{"compound": "Lu6UO12", "space_group": "R-3", "system": "at 300 K", "method": "DFT-r2SCAN", "size of cubic forces relative to harmonic forces in per cent for classical thermal motion": 14, "percent of heat-carrying phonon scattering due to four-phonon processes": 14, "percentage of lattice thermal conductivity from wave-like tunnelling": 8}
{"compound": "Hf(CN₂)₂", "space_group": "Pbcn", "system": "absolute temperature 300 K", "method": "DFT-r2SCAN", "size of cubic forces relative to harmonic forces in per cent for classical thermal motion": 15}
{"compound": "CaLu₂O₄", "space_group": "Cmcm", "system": "absolute temperature 300 K", "method": "DFT-r2SCAN", "size of cubic forces relative to harmonic forces in per cent for classical thermal motion": 15, "percent of heat-carrying phonon scattering due to four-phonon processes": 11, "percentage of lattice thermal conductivity from wave-like tunnelling": 5}
{"compound": "WZ InP", "system": "absolute temperature 300 K", "method": "r2SCAN+rVV10", "size of cubic forces relative to harmonic forces in per cent for classical thermal motion": 17, "percent of heat-carrying phonon scattering due to four-phonon processes": 33, "percentage of lattice thermal conductivity from wave-like tunnelling": 0.00}